BiMn2O6 (space group P-31m, trigonal) / r²SCAN+U / electron mass (in the ab plane) 2.1 m_e / electron mass (along c) 2.7 m_e
ordered Mg0.5Zn0.5Se (space group R3m, rhombohedral) / PBEsol+U / volume 23.8 Å³/atom
Ba4Hf3O10 (space group I4/mmm), at 300 K / r²SCAN / frequency below which heat is carried (50%) 69 cm-1 / frequency below which heat is carried (90%) 301 cm-1
Y5Sb4Se (space group Immm, orthorhombic) / r²SCAN+rVV10 / absorption of a small sphere in water (400 to 700 nm) 12 μm²/μm³ / absorption of a small sphere in water (700 to 1350 nm) 4.7 μm²/μm³
a-Si–Ca–Mg–O–N (30.9 at.% Si, 7.3 at.% Ca, 4.7 at.% Mg, 23.4 at.% O and 33.7 at.% N) / r²SCAN+rVV10 (remark: a learned potential made the glass) / mean Born charge (Ca) 2.42 e / mean Born charge (Mg) 2.09 e / mean Born charge (N) -2.30 e / mean Born charge (O) -1.97 e / mean Born charge (Si) 3.09 e
Tm5Mg24 (space group I-43m, cubic) / r²SCAN / colour CIELAB (L*) 88 / colour CIELAB (a*) 4 / colour CIELAB (b*) 1 / colour CIELAB (C*) 4
ZrIr6Al (space group P4/mmm, tetragonal), uniaxial strain ∥ [001]: +2%, transverse dimensions constant / GGA-PBEsol / density of states within about 0.2 eV of the Fermi level 0.888 states/eV per atom / energy relative to the unstrained cell 7.302 meV/atom / uniaxial stress, positive in tension 7.575 GPa
Y4Ru3Au (space group P4/mmm, tetragonal) / r²SCAN / reflectance (450 nm) 42 % / reflectance (550 nm) 46 % / reflectance (633 nm) 56 % / reflectance (650 nm) 58 %
BaWO4(101) on a SrZn2As2(0001) substrate / r²SCAN+rVV10 with HSE06 band edges / valence offset (film less substrate) -3.47 eV / conduction offset (film less substrate) 1.66 eV
Ag3Cu3P2S8 (space group P1, triclinic), Cu-site Mg (Mg(Cu)), Wyck. 1a, frac. coords. 0.49 0.84 0.25, most defect-favoring growth limit / r²SCAN with HSE06 band edges (remark: further charges may be stable) / formation energy with Fermi level at valence band top (charge +1) -0.06 eV / formation energy with Fermi level at valence band top (charge 0) 2.02 eV / formation energy with Fermi level at valence band top (charge -1) 4.02 eV
ceria (CeO2) / r²SCAN / energy above hull 0.0 meV/atom / cohesive energy 6.94 eV/atom / density 7.11 g/cm³; vs observed: density = 7.13 g/cm³ (cubic, polycrystal, 294 K)
Hf3NbMn8 (space group P3m1) / r²SCAN / shear modulus 98 GPa / Young's modulus 219 GPa
NiB(010) covered by LaB6(111) / r²SCAN+rVV10 / work of separation 2.04 J/m² / shortest distance across 1.86 Å / contact potential -1.16 eV
In2Sn7 (space group P-31m, trigonal) / PET-MAD-S 1.6 (machine-learned potential) (remark: without LO-TO splitting) / highest zone-center phonon frequency 90 cm-1
LiFeSiO4 (space group Pc, monoclinic) / r²SCAN+U / mean Bader charge (Li) 0.90 e / mean Bader charge (Fe) 1.89 e / mean Bader charge (Si) 3.31 e / mean Bader charge (O) -1.52 e
V5Pd (space group P4/mmm) / HSE / formation energy -0.13 eV/atom
Bi(NO3)(SeO3) (space group C2/c, monoclinic) / r²SCAN+rVV10 / elastic constant (C11) 59.6 GPa / elastic constant (C12) 19.7 GPa / elastic constant (C13) 24.6 GPa / elastic constant (C22) 89.9 GPa / elastic constant (C23) 19.2 GPa / elastic constant (C33) 84.8 GPa
YThPt6 (space group P4/mmm, tetragonal) / r²SCAN / plasma frequency 4.06 eV / rms Fermi velocity 5.51 ×10⁵ m/s / resistivity times mean free path 20.5 ×10⁻¹⁶ Ω m² / lowest plasma frequency 3.47 eV / highest plasma frequency 4.32 eV / resistivity times mean free path along best axis 19.1 ×10⁻¹⁶ Ω m²
ScWC2 (space group R-3m, rhombohedral) / r²SCAN / phonon-limited resistivity at 300 K 70.9 μΩ cm
Ce3Sn (space group Pm-3m, cubic) / r²SCAN / sizes of spin moments (with spin-orbit coupling, Ce) 1.35 μB / net spin moment (with spin-orbit coupling) 4.93 μB per formula unit
SrScSi (space group P4/nmm, tetragonal) / r²SCAN / net magnetic moment 0.00 μB/atom
BeCdPb2P4 (space group I-4) / r²SCAN / volume 23.8 Å³/atom
GaVO4 (space group P2/c, monoclinic) / GGA-PBEsol / lowest optical phonon at the zone centre (negative if imaginary) 107.4 cm⁻¹ / mean electronic relative permittivity 7.475 / long-wavelength refractive index (mean over directions) 2.734
amorphous TaNbPdB alloy (atomic ratio Ta:Nb:Pd:B = 62:23:7:8) / r²SCAN (remark: a learned potential made the glass) / density 13.6 g/cm³